DFT results

Q: What does r2SCAN meta-GGA give for RbInAs2O7 (P-1)?
A: The m_e* (14° from [001]) is 0.43 mₑ, the electron m* at 14° relative to the a axis is 0.45 mₑ and the conduction-band effective mass 8° off the ac-plane normal is 0.46 mₑ.